Computed values

Mg2Zn4SeS4Te (No. 8) was studied in r2SCAN meta-GGA, where its cell volume (24 atoms) equals 540.2 Å³.
Within DFT-LDA, titanium disulphide (No. 164) is found to have a cell volume (Z = 1) of 51.75 Å³.
GaScN2 (P3m1) was studied in MACE-MPA-0 (machine-learned potential), where its cell volume equals 52.35 Å³ and its number of atoms in the cell equals 4.
Ba3FeSn2O9 (barium iron tin oxide) (No. 164) was studied in optPBE-vdW, where its cell volume (15 atoms) equals 209.9 Å³ and its volume per atom equals 13.99 Å³.
HfZrTi2Ir4Si4 (No. 6) was studied in PET-MAD-S 1.6 (machine-learned potential), where its cell volume equals 182.6 Å³ and its number of atoms in the cell equals 12.
SrAu2GeSe4 (No. 23) was studied in r²SCAN+rVV10, where its cell volume equals 422.4 Å³ and its number of formula units Z equals 2.
α-alane (aluminium hydride) was studied in DFT-LDA, where its cell volume (hexagonal axes, Z = 6) equals 185.0 Å³.
Within r²SCAN+rVV10, Bi2TeO6 (No. 64) is found to have a cell volume of 476.3 Å³ and a number of atoms in the cell of 36.
Within r2SCAN meta-GGA, SrRhZnGe2 (strontium rhodium zinc germanide) (No. 119) is found to have a cell volume of 193.9 Å³ and a number of atoms in the cell of 10.
AlGaN2 (aluminum gallium nitride) (No. 160) was studied in DFT (PBEsol), where its cell volume (hexagonal axes) equals 131.3 Å³ and its number of formula units Z equals 3.
Pb4CdSnTe6 (lead cadmium tin telluride) (No. 164) was studied in DFT (PBEsol), where its cell volume (Z = 1) equals 382.4 Å³.
Within r²SCAN+rVV10, Ge3Se4 (P212121) is found to have a cell volume (28 atoms) of 750.7 Å³ and a volume per atom of 26.81 Å³.
Within r2SCAN meta-GGA, Ba2Au4Sn3Ge (barium gold tin germanide) (No. 115) is found to have a cell volume (10 atoms) of 255.5 Å³.
Within DFT (PBEsol), Ta3NbN4O4 (No. 8) is found to have a cell volume of 321.0 Å³ and a number of formula units Z of 2.
K4CdAs2 (potassium cadmium arsenide) (No. 166) was studied in PET-OMAD-S (machine-learned potential), where its cell volume (hexagonal axes) equals 785.7 Å³ and its number of formula units Z equals 3.
ordered PbTe0.75Se0.25 (No. 221) was studied in GFN1-xTB (tight binding), where its cell volume (8 atoms) equals 233.6 Å³.
PdCu4 intermetallic (No. 71) was studied in HSEsol, where its cell volume equals 121.5 Å³, its number of formula units Z equals 2 and its volume per atom equals 12.15 Å³.
Within vdW-DF-cx, Fe2Co3Ni3 intermetallic (No. 115) is found to have a cell volume of 84.95 Å³ and a number of atoms in the cell of 8.
NaAuBaSe2 (sodium gold barium selenide) (No. 13) was studied in PET-OMat-S (machine-learned potential), where its cell volume (10 atoms) equals 309.6 Å³ and its volume per atom equals 30.96 Å³.
Within DFT (PBEsol), GeSi4C5 (No. 82) is found to have a cell volume of 212.9 Å³, a number of formula units Z of 2 and a volume per atom of 10.64 Å³.
Cu4Zn2Sn2Se3STe4 (No. 8) was studied in PET-MAD-S 1.6 (machine-learned potential), where its cell volume (32 atoms) equals 813.6 Å³ and its volume per atom equals 25.43 Å³.
Within r2SCAN meta-GGA, NaCeFe4As4 (sodium cerium iron arsenide) (No. 65) is found to have a cell volume (Z = 2) of 375.6 Å³.
Within DFT (PBEsol), tsumoite (bismuth monotelluride) is found to have a cell volume (Z = 6) of 403.6 Å³.
Within r2SCAN meta-GGA, TaTc intermetallic (No. 221) is found to have a cell volume (Z = 1) of 31.88 Å³.